When Cs2BaV2O7 (R-3m, No. 166) is calculated with r2SCAN + SOC, the hole-band spin splitting is 0.00 meV, the valence-band spin-splitting strength α_v is 0.00 eV Å, the conduction-electron spin splitting is 0.00 meV and the SOC-induced spin-splitting parameter α (conduction band) is 0.00 eV Å.
We ran r2SCAN+rVV10 on RbCuInCl6 (C2, No. 5) and found that its energy above the convex hull is 36 meV atom⁻¹, its E_coh is 3.15 eV/atom and its density is 3.08 g/cm³.